Computed values

formula & symmetry & case & theory & remark & result \\
\hline
Rb4CoO2F3 & P4/nmm & - & r2SCAN & - & computed bandgap energy 1.6 eV \\
W$_{4}$CeB$_{4}$ & P4$_{2}$/n & - & PBE & - & ρ 12.30 g/cm3; decomposition energy ΔE$_{d}$ (compound minus competing phases) 121 meV/atom; cohesive energy per atom 7.25 eV per atom; total DOS at the Fermi energy 0.38 per eV per atom \\
Bi$_{2}$S$_{3}$ & - & atomically thin sheet, two layers, parallel, S over a deeper S & PET-OMat-S+D3(BJ) (machine-learned potential) & - & bilayer binding energy 0.310 J/m2 \\
Zn$_{2}$AgAu & Fm$\bar{3}$m & +0.8% biaxial strain in the (001) plane & PBEsol & without LO-TO splitting & maximum zone-center phonon frequency (no LO-TO splitting) 159 cm⁻¹ \\
GaSb grown in a hydrogen ambient (10^−1 bar, 700 °C, anion share 0.7) with Zn at a doping level of 10^20.01 cm⁻³ and given a post-growth anneal at 400 °C & - & - & VASP (PBEsol with hybrid band edges) & - & log₁₀ of the valence-band hole concentration in cm⁻³ 20.01; acceptor ionization energy E$_{A}$ 0.0107 eV; log10 of the compensating charge density in e/cm³ 17.05; log₁₀ of the solute saturation concentration in cm⁻³ 20.40; μ − μ$_{sat}$ -0.233 eV \\
Li4Ti11B6O12 & P321 & - & PBEsol & - & direction-averaged CLTE (PBEsol, full QHA, T = 300 K) 9.2 ×10⁻⁶ K⁻¹; proportion of the positive thermal expansion contribution cancelled by negative-Grüneisen phonons at 300 K in PBEsol 0.0 % \\
Co$_{2}$YB$_{2}$ & I4/mmm & (103) surface, no spin & r²SCAN+rVV10 & - & surface energy σ 2.5 J/m2 \\
SrCeN2 & Pmmn & - & HSE06 & - & computed bandgap energy 2.3 eV \\
CuPt-type In$_{0.5}$Ga$_{0.5}$As & - & (11$\bar{2}$0) surface, 8.3 Å film & PBEsol & - & average nearest-neighbour interatomic distance 2.496 Å; slab thickness d between the centres of the outermost atoms 7.069 Å; shortest interatomic distance 2.446 Å \\
CdBeSSe & P3m1 & - & PET-OMat-S (machine-learned potential) & - & elastic modulus C$_{44}$ 23.98 GPa; Poisson's ratio ν$_{H}$ in the Hill approximation 0.323; speed of sound (longitudinal, polycrystalline) 4.414 km/s; aggregate shear-wave velocity V$_{S}$ 2.259 km/s; Θ$_{D}$ (elastic) 270.9 K \\
Ba$_{2}$GeS$_{3}$F$_{2}$ & Pnma & - & r2SCAN & - & magnetic moment per atom 0.0 μ_B/atom \\
Ni2AsSe & P-6m2 & - & PBE & - & formation energy from the elements -0.3 eV per atom \\
W$_{2}$ScB$_{6}$ & P6/mmm & - & r2SCAN & - & ρ 9.89 g/cm3; total DOS at the Fermi energy 0.39 per eV per atom \\
Hf2SnC MAX phase & P63/mmc & wavelength: 800, thickness: 10 & PBEsol & - & smallest eigenvalue of the plasma frequency tensor 3.96 eV; principal plasma energy ratio ħω_p,mid/ħω_p,max 1; reflectivity R(λ = 800 nm) 50 %; localized surface plasmon resonance quality factor −ε$_{1}$/ε$_{2}$ at 800 nm 0.00; CIE L* 75; colour coordinate a* -1 \\
Mn$_{4}$O$_{5}$ & P2$_{1}$/m & - & r2SCAN & - & ρ 4.93 g/cm3; decomposition energy ΔE$_{d}$ (compound minus competing phases) 38 meV/atom; cohesive energy per atom 5.02 eV per atom \\
Ti5As3 & P63/mcm & - & PBE & - & cell volume per atom 16 Å^3/atom \\